DFT results

We ran GGA-PBEsol on Ti2GaB3 (Imm2, orthorhombic) (remark: doubtful: the cell and its end members may not have kept one structure) and found that its E_mix (ref. TiB2 and TiGa2, both P6/mmm) is 319.6 meV atom⁻¹.